B2 PtSc [Pm-3m]
functional: r2SCAN
Raman scattering efficiency of the most intense mode: 0 ×10⁻⁹ per cm per sr
Raman efficiency summed over all modes: 0 ×10⁻⁹ per cm per sr